First-principles data

We ran r²SCAN+U on RuCoSr$_{3}$O$_{6}$ [C2/c] and found that its vibrational entropy at 50 K is 16 J/(mol K), its vibrational entropy at 100 K is 67 J/(mol K), its vibrational entropy at 200 K is 173 J/(mol K), its vibrational entropy at 298 K is 256 J/(mol K), its vibrational entropy at 600 K is 430 J/(mol K) and its vibrational entropy at 1000 K is 565 J/(mol K).
We ran r²SCAN on CuAl2-type Sn$_{2}$Fe and found that its vibrational entropy at 50 K is 12.9 J/(mol K), its vibrational entropy at 100 K is 42.0 J/(mol K), its vibrational entropy at 200 K is 85.8 J/(mol K), its vibrational entropy at 298 K is 114.3 J/(mol K), its vibrational entropy at 600 K is 165.3 J/(mol K) and its vibrational entropy at 1000 K is 203.4 J/(mol K).